Simulation summary

Q: What does DFT (r2SCAN) give for Ca2LaYGa4Si4 (C2/m)?
A: The unit cell volume is 515.8 Å³, the number of atoms in the cell is 24 and the volume per atom is 21.49 Å³.